Task: estimate the DFT-HSE06 result for electrons in rubidium samarium selenide (RbSmSe2) in R-3m, no. 166.
Answer: thermoelectric power at 600 K and a carrier density of 1e+18 cm⁻³ -618 uV/K, thermoelectric power at 600 K and a carrier density of 1e+19 cm⁻³ -420 uV/K, thermoelectric power at 600 K and a carrier density of 1e+20 cm⁻³ -228 uV/K and thermoelectric power at 600 K and a carrier density of 1e+21 cm⁻³ -80 uV/K

Q: What does HSE06 with spin–orbit coupling give for holes in magnesium zinc selenide (MgZnSe2) in P-4m2, no. 115?
A: The thermoelectric power at 600 K and a carrier density of 1e+18 cm⁻³ is 645 uV/K, the thermoelectric power at 600 K and a carrier density of 1e+19 cm⁻³ is 448 uV/K, the thermoelectric power at 600 K and a carrier density of 1e+20 cm⁻³ is 256 uV/K and the thermoelectric power at 600 K and a carrier density of 1e+21 cm⁻³ is 107 uV/K.

Q: What does r2SCAN with spin–orbit coupling give for electrons in lead zirconium titanium oxide (Pb4Zr3TiO12) in P1, no. 1?
A: The thermoelectric power at 600 K and a carrier density of 1e+18 cm⁻³ is -705 uV/K, the thermoelectric power at 600 K and a carrier density of 1e+19 cm⁻³ is -507 uV/K, the thermoelectric power at 600 K and a carrier density of 1e+20 cm⁻³ is -313 uV/K and the thermoelectric power at 600 K and a carrier density of 1e+21 cm⁻³ is -138 uV/K.

Task: estimate the r2SCAN with spin–orbit coupling result for electrons in β-Ca2SiO4 in P21/c.
Answer: thermoelectric power at 600 K and a carrier density of 1e+18 cm⁻³ -499 uV/K, thermoelectric power at 600 K and a carrier density of 1e+19 cm⁻³ -303 uV/K and thermoelectric power at 600 K and a carrier density of 1e+20 cm⁻³ -128 uV/K